1. ZnAuIr (space group P4/nmm): r2SCAN meta-GGA EFG tensor eigenvalue Vzz for Zn -2.39 ×10²¹ V/m², asymmetry parameter of the electric field gradient at Zn 0.00, magnitude of the Zn quadrupole coupling constant 7.05 MHz, frequency of the uppermost Zn NQR line 2.11 MHz
2. CrCa26F54 (space group Immm): r2SCAN meta-GGA theoretical density 3.26 g/cc, ΔE vs. competing phases 10 meV atom⁻¹, atomization energy per atom 5.46 eV/atom
3. VNi3Te2Se2 (space group Cmm2): r2SCAN meta-GGA Fermi-level DOS projected onto Ni 3d orbitals (per eV per Ni atom) 0.77, Fermi-level DOS projected onto V 3d orbitals (per eV per V atom) 0.43, Fermi-level DOS projected onto Te 5s orbitals (per eV per Te atom) 0.006, Fermi-level DOS projected onto Te 5p orbitals (per eV per Te atom) 0.37, Fermi-level DOS projected onto Se 4p orbitals (per eV per Se atom) 0.27
4. Ni3VMg2Sb3 (space group Cc): r2SCAN shifted to the HSE06 gap RI at 589 nm (30° from the c axis) 4.34, b-axis refractive index at 589 nm 4.49, 589 nm refractive index along an indicatrix axis inclined at 11° to a 4.63
5. AgBC4N4 (space group P-43m): HSE06 hybrid DFT theoretical minimum direct energy gap 6.09 eV
6. C11H15CuCl2N2O2 (space group P1): TASK theoretical minimum direct band gap 0.776 eV
7. Al2TlIn2Sb5 (space group Imm2), at 1.5 GPa: HSE06 hybrid DFT theoretical minimum direct band gap 0.671 eV
8. CoRhHfSc(110) (space group F-43m), film thickness 8.9 Å: DFT (PBEsol) density of electronic states g(E) within roughly 0.2 eV on either side of the Fermi level 0.651 states/eV per atom, largest atomic spin magnetic moment 0.000 Bohr magnetons
9. AlFeMgO4 (space group P4122): r2SCAN+U θCW -108 K
10. ZnBeSi2P4(001) (space group I-4), terminated by a half layer of P, with ZnSi beneath, from the bulk band edges: r2SCAN meta-GGA surface ionization potential 5.94 eV
11. Sr2CmMoO6 (space group P21/c): r2SCAN+U E_f -2.96 eV/atom
12. Al8Mn4U (space group I4/mmm): HSE06 hybrid DFT density of electronic states g(E) within roughly 0.4 eV on either side of the Fermi level 0.409 states/eV per atom, spin polarization near the Fermi level -26.21 %, largest atomic spin magnetic moment 3.102 Bohr magnetons